Simulation summary

Ca₂Pt₂Si (#43) by DFT (r2SCAN) => elastic shear modulus 38.8 GPa, elastic modulus 101 GPa, Poisson's ratio 0.30, ρ 7.91 g/cc, hydrostatic bulk modulus 83.5 GPa, A^U 0.28
CaBe₄SiP₂ (#166) by DFT (r2SCAN) => elastic shear modulus 72 GPa, elastic modulus 170 GPa
VMo2Al (Ama2) by DFT (r2SCAN) => elastic shear modulus 115 GPa, elastic modulus 293 GPa, Poisson's ratio 0.28, ρ 7.66 g/cc, hydrostatic bulk modulus 217 GPa, A^U 0.19
KY(CO₃)₂ (#15) by DFT (r2SCAN) => elastic shear modulus 26.7 GPa, elastic modulus 69.9 GPa, Poisson's ratio 0.31, ρ 3.17 g/cc, hydrostatic bulk modulus 57.0 GPa, A^U 4.1
KNaLaNbO5 (P4/nmm) by DFT (r2SCAN) => elastic shear modulus 38.0 GPa, elastic modulus 98.3 GPa, Poisson's ratio 0.29, ρ 4.47 g/cc, hydrostatic bulk modulus 77.7 GPa, A^U 0.62
Ba₂Au₃InAl₄ (#115) by DFT (r2SCAN) => elastic shear modulus 31.2 GPa, elastic modulus 81.2 GPa, Poisson's ratio 0.30, ρ 7.73 g/cc, hydrostatic bulk modulus 68.9 GPa, A^U 0.54
elpasolite Cs₂LiLaBr₆ by r2SCAN+rVV10 => elastic shear modulus 11 GPa, elastic modulus 27 GPa
GdRuSi (P4/nmm) by DFT (r2SCAN) => elastic shear modulus 60.0 GPa, elastic modulus 150 GPa, Poisson's ratio 0.25, ρ 8.08 g/cc, hydrostatic bulk modulus 95.0 GPa, A^U 0.81